- LiN<sub>3</sub>Ni<sub>2</sub>Sr<sub>3</sub> (space group Cccm, no. 66): r²SCAN unit cell volume (Z = 4) 618.8 Å³, volume per atom 17.19 Å³